compound	symmetry	system	functional	remark	result
monoclinic MnHoTeO6	C2/c, No. 15	-	r2SCAN+U	-	Mn-site m_spin magnitude (incl. SOC, excl. 4f moments) 3.36 Bohr magnetons
tetragonal BiInPd2Zr2	I-42d, No. 122	-	r²SCAN	-	elastic stiffness C11 180 GPa; elastic stiffness C12 88.2 GPa; elastic stiffness C13 87.1 GPa; elastic stiffness C33 175 GPa; elastic stiffness C44 58.4 GPa; elastic stiffness C66 57.9 GPa
a-B68H27N5 (1.881 g/cm3)	-	-	r2SCAN+rVV10	a learned potential made the glass	Young's modulus 185 GPa; average coordination number 5.75; average bond distance 1.766 Å; energy of formation from the elements 0.00815 eV/atom; hydrostatic pressure 2.5 GPa
TiNb6Pt	Amm2	-	r²SCAN	-	imaginary part of the interband dielectric function at 3 eV 16; imaginary part of the interband dielectric function at 5 eV 13
monoclinic CrF2	P21/c, No. 14	-	PBE+U	-	computed E_gap 2.89 eV
Ti6Co5Ir	Immm	-1% uniaxial strain along [010]	PET-OMat-S (machine-learned potential)	-	strain energy per atom 0.640 meV atom⁻¹; stress along the uniaxial loading direction (positive for tension) -1.504 GPa
monoclinic GdK3F6	P21/c, No. 14	-	r2SCAN, harmonic	with Born charges and ε∞ in PBEsol	maximum Gamma-point phonon wavenumber with the LO-TO correction 459 cm⁻¹
orthorhombic ZrHfSc2	Pmm2, No. 25	-	r²SCAN	-	density of states at the Fermi level 1.26 per eV per atom